- CsGa3(SeO3)2F6 [P63mc]: r²SCAN volume of the unit cell (Z = 2) 536.8 Å³
- marcasite-type cobalt diantimonide: GGA-PBEsol volume of the unit cell 117.5 Å³, number of atoms in the cell 6
- YFeH4 [Cmcm]: r²SCAN+rVV10 volume of the unit cell (24 atoms) 193.4 Å³, volume per atom 8.060 Å³
- ordered Sn0.25Si0.75C [P-43m]: LDA volume of the unit cell 89.76 Å³, number of atoms in the cell 8
- hcp terbium: RPBE volume of the unit cell 67.98 Å³, number of atoms in the cell 2
- La3Fe2O10 [C2/m]: GGA-PBE volume of the unit cell 391.5 Å³, number of atoms in the cell 30
- Bi2S2Te [I4/mmm]: r²SCAN volume of the unit cell (10 atoms) 279.2 Å³
- montroydite (mercuric oxide): rev-vdW-DF2 volume of the unit cell 133.3 Å³, number of atoms in the cell 8, volume per atom 16.66 Å³
- Na2LaYSe4 [P2/m]: MACE-MPA-0 (machine-learned potential) volume of the unit cell (Z = 1) 222.0 Å³, volume per atom 27.75 Å³
- AuTl2 [I4/mcm]: SevenNet-0 (machine-learned potential) volume of the unit cell (12 atoms) 322.0 Å³
- ThWB4 [Cmmm]: r²SCAN volume of the unit cell (Z = 4) 272.9 Å³, volume per atom 11.37 Å³
- ordered Cd0.2Hg0.8Se0.6Te0.4 [Cm]: GGA-PBEsol volume of the unit cell (20 atoms) 618.0 Å³
- In2AsBi [I-42d]: r²SCAN volume of the unit cell (16 atoms) 530.1 Å³, volume per atom 33.13 Å³
- Cs2Sn2Cl3Br3 [P-4m2]: PET-OMat-S (machine-learned potential) volume of the unit cell 385.6 Å³, number of formula units Z 1
- Fe3Ir5 [Cmmm]: r²SCAN volume of the unit cell 217.1 Å³, number of formula units Z 2, volume per atom 13.57 Å³
- Nb4AlTe8 [F-43m]: SevenNet-l3i5 (machine-learned potential) volume of the unit cell 1434 Å³, number of atoms in the cell 52
- Ca2IrInN [P4/mmm]: HSE volume of the unit cell 100.2 Å³, number of formula units Z 1
- Zr3NbSi2C2 [P3m1]: r²SCAN volume of the unit cell 124.6 Å³, number of formula units Z 1
- GdCuIn [P-62m]: GGA-PBEsol volume of the unit cell 186.1 Å³, number of atoms in the cell 9
- MgGa2Te4 [C2]: r²SCAN volume of the unit cell 456.6 Å³, number of formula units Z 2, volume per atom 32.62 Å³
- Ti6ON [P-31c]: r²SCAN volume of the unit cell (Z = 2) 217.6 Å³, volume per atom 13.60 Å³
- bcc Fe [Im-3m]: rev-vdW-DF2 volume of the unit cell (2 atoms) 22.18 Å³, volume per atom 11.09 Å³
- Ba2SrO2 [Cmcm]: r²SCAN volume of the unit cell (20 atoms) 876.2 Å³
- iron monoaluminide [Imma]: GGA-PBEsol volume of the unit cell (8 atoms) 97.46 Å³